First-principles data

Within r2SCAN + SOC, n-type carriers in N2 S1 Se2 Y4 [C2/m] is found to have a Seebeck coefficient at 600 K (doping 1e+18 per cm³) of -649 μV/K, a Seebeck coefficient at 600 K (doping 1e+19 per cm³) of -450 μV/K, a Seebeck coefficient at 600 K (doping 1e+20 per cm³) of -252 μV/K and a Seebeck coefficient at 600 K (doping 1e+21 per cm³) of -63 μV/K.